Formula & Symmetry & Method & Result \\
\hline
La4PdPS2 & #10 & r2SCAN & unit cell volume 214.7 Å³; number of atoms in the cell 8 \\
Zn4SSeTe2 & #38 & r2SCAN & volume of the unit cell 395.4 Å³; number of atoms in the cell 16; volume per atom 24.71 Å³ \\
YCrGeO5 & #55 & HSE06 & unit cell volume (32 atoms) 351.0 Å³ \\
Nb2Ir2GaAs & #115 & r2SCAN & unit-cell volume 107.6 Å³; number of atoms in the cell 6; volume per atom 17.94 Å³ \\